Computed values

Mn2Fe3Ni3 (P4/mmm, no. 123) | r²SCAN | net magnetization: 2.36 μ_B/atom
Ti2Pd2In (P4/mbm), (210) surface | r²SCAN | surface energy: 1.65 J/m2
Fr5NbO4F2 (Amm2, no. 38) | r²SCAN+rVV10 | conduction-band effective mass: 0.42 m₀
MgNiAl9 (P6_3/mmc, no. 194) | r²SCAN | G: 35.6 GPa | Young's modulus E: 93.0 GPa | Poisson ratio: 0.31 | calculated density: 2.87 g cm⁻³ | bulk modulus under hydrostatic loading: 79.8 GPa | universal anisotropy index A^U: 0.51
KCdSeF (P6_3mc, no. 186) | r²SCAN+rVV10 | energy above the convex hull: 39 meV/atom | E_coh per atom: 3.27 eV per atom | calculated density: 4.19 g cm⁻³
cubic BaPtAs, (110) slab, terminated by Ba over BaPtAs | r²SCAN+rVV10 | outward shift δz of outer Ba atoms with respect to mid-slab: -0.21 angstrom
CaAg2Cd9 (I41/amd) | r²SCAN | net magnetization: 0.00 μ_B/atom
CaCuBi (Pnma, no. 62) | GGA-PBEsol | G_VRH: 30.78 GPa | Hill Young's modulus EH: 77.85 GPa | total energy with respect to the P63/mmc structure: -1.53 meV/atom | isotropic Poisson ratio (VRH): 0.265 | longitudinal acoustic velocity (polycrystalline average): 3.579 km s⁻¹ | polycrystalline transverse sound velocity: 2.024 km s⁻¹
AuLi2 (Pnma, no. 62) | DFT-LDA (remark: doubtful: it includes the strain energy of another functional's geometry) | E_form: -0.45 eV per atom
YSbSe3 (P21/m), Se on Sb's site | HSE (remark: further charges may be stable) | (+/-) level relative to the valence band maximum: 0.38 eV | (+/-) level's depth below the conduction band minimum: 0.95 eV | (-/3-) level relative to the valence band maximum: 0.56 eV | (-/3-) level's depth below the conduction band minimum: 0.78 eV
double perovskite Ba2YbTaO6 | r²SCAN+D4 | E_form: -3.43 eV per atom
BaSi2P2 (P4_2mc, no. 105), Se-for-P substitution | HSE | (+/0) level relative to the valence band maximum: 1.30 eV | (+/0) level's depth below the conduction band minimum: 0.04 eV | (0/-) level relative to the valence band maximum: 1.31 eV | (0/-) level's depth below the conduction band minimum: 0.03 eV
RhAt3 (C2/m, no. 12) | r²SCAN | non-SOC r2SCAN band gap: 0.74 eV
Co2B2O5 (P-1), (10-1) surface, ending in O over CoB | r²SCAN+U | outward shift δz of outer O atoms with respect to mid-slab: 0.18 angstrom
C20H13NO2 (P2_1, no. 4) | r²SCAN+rVV10 | nearest-neighbour bond length d(C–H): 1.08 angstrom | nearest-neighbour bond length d(C–N): 1.16 angstrom | nearest-neighbour bond length d(C–O): 1.21 angstrom | nearest-neighbour spacing d(C–C): 1.37 angstrom
Hf2Pd4ZnAl (P-3m1, no. 164) | r²SCAN | Al 3p PDOS per atom integrated over occupied states: 2.4 | DOS-weighted average of E − EF over occupied Al 3p states: -3.19 eV
(TaxRu1−x)2O5 (x = 0.75) (C2/c, no. 15), statistically disordered mixed crystal | r²SCAN | average magnitude of the local Ru spin moment (atomic spheres): 1.23 μ_B
niobium(IV) selenide (NbSe2) (P6_3/mmc, no. 194) | vdW-DF-cx | calculated density: 6.63 g cm⁻³ | energy relative to competing phases: -30 meV/atom | total density of states (TDOS) at EF: 0.90 per eV per atom [expt.: density = 6.3 g/cm³]
F-43m BN (110) covered by I4/mcm Ta2Ni (101) | r²SCAN+rVV10 (remark: this method failed a lab check: work of separation) | W_sep: 2.68 J/m2
Te2SO7 (Pmn2_1, no. 31), (100) slab, terminated by O over Te, from the bulk band edges | r²SCAN+rVV10 | surface EA: 3.46 eV
Co4Pd5Ni (P2/m, no. 10) | EAM (force field) | G_VRH: 60.52 GPa | Hill Young's modulus EH: 163.7 GPa | isotropic Poisson ratio (VRH): 0.352 | longitudinal acoustic velocity (polycrystalline average): 5.046 km s⁻¹ | polycrystalline transverse sound velocity: 2.410 km s⁻¹ | elastic Debye temperature θD: 341.7 K
MgRuP (Pnma, no. 62) | r²SCAN | C44: 72.9 GPa | C55: 84.1 GPa | C66: 64.3 GPa
MgZr4C3 (R-3m, no. 166) | r²SCAN | abs. cross section per particle volume (small sphere in water, 400–700 nm): 15 μm²/μm³ | abs. cross section per particle volume (small sphere in water, 700–1350 nm): 6.0 μm²/μm³
Rb2LiFeF6 (Fm-3m, no. 225) | r²SCAN+U | hydrostatic pressure coefficient of the energy gap: -12.0 meV/GPa | calculated band gap volume deformation potential: 0.60 eV | calculated logarithmic volume derivative of the minimum direct bandgap: 0.60 eV | logarithmic volume derivative of the magnetic moment: 0.00 | bulk modulus under hydrostatic loading: 49.7 GPa
La2Os2Ge2C (C2/m) | r²SCAN | density of states at the Fermi level: 0.49 per eV per atom
Ca2PdGe (Amm2, no. 38) | r²SCAN | ε2^inter(3 eV): 11 | ε2^inter(5 eV): 5.6
Gd7RuI12 (R-3), neutral I vacancy, site 18f at 0.05 0.19 0.84, I-rich | r²SCAN+rVV10 | formation energy E_f: 3.18 eV
CaMg3Ga (P21/m) | r²SCAN | mean Bader basin volume V_Bader of Ca: 17.9 Å3 | mean Bader basin volume V_Bader of Mg: 17.9 Å3 | mean Bader basin volume V_Bader of Ga: 51.6 Å3
FrBiF6 (R-3) | r²SCAN + SOC | valence-band spin-splitting energy: 0.00 meV | spin-splitting coefficient αVB: 0.00 eV Å | spin-splitting energy ΔE (CB): 0.00 meV | k-linear conduction-band spin-splitting coefficient: 0.00 eV Å
HfZr3Se8 (R-3m), sheet, 1 layer | HISS+SOC | calculated smallest valence-to-conduction band gap at the same k-point: 1.294 eV | mh* (harmonic average over directions): 0.188 m₀
Cu14ZnSi4 (I-42d, no. 122), (001) slab | r²SCAN | surface energy: 1.50 J/m2
La3Y5Ge3Se5 (Cm) | GGA-PBEsol | calculated density: 5.977 g cm⁻³ | mean nearest-neighbour distance: 2.895 angstrom | lattice parameter a: 14.41 angstrom | length of lattice vector b: 8.350 angstrom | unit-cell parameter c: 8.329 angstrom | angle between the a and c axes of the conventional cell: 125.2 degrees